Simulation summary

magnesium vanadium molybdenum nitride (Mg$_{2}$V$_{3}$Mo$_{6}$N$_{12}$) [P-31m] / GGA-PBEsol / crystal density 7.02 g cm⁻³ / ΔE vs. competing phases 135 meV atom⁻¹ / density of states at the Fermi energy 0.39 per eV per atom